Simulation summary

Nb₅Si (space group Cmmm), on the lattice of Nb5Ga / PET-OMAD-S (machine-learned potential) / lowest optical-branch frequency at the BZ center (negative for an imaginary mode): 93.85 cm^-1
CoNiZn₂ (space group P4/mmm) / DFT-PBEsol / lowest optical-branch frequency at the BZ center (negative for an imaginary mode): 153.6 cm^-1
Ga₂NbTa₂ (space group P4/mbm) / hybrid DFT (HSE06) / lowest optical-branch frequency at the BZ center (negative for an imaginary mode): 74.61 cm^-1
rubidium tellurite (space group P321), -1.5% biaxial strain in the (0001) plane / DFT-PBEsol / lowest optical-branch frequency at the BZ center (negative for an imaginary mode): 59.43 cm^-1